compound, space group, functional, result
Cs6AuI2Br3, C2/m, r2SCAN+rVV10, volume of the conventional unit cell 1199 Å³; number of atoms in the cell 24; volume per atom 49.97 Å³
Cd5S4Se, "I4/m, tetragonal", vdW-DF-C09, volume of the conventional unit cell 410.9 Å³; number of formula units Z 2; volume per atom 20.54 Å³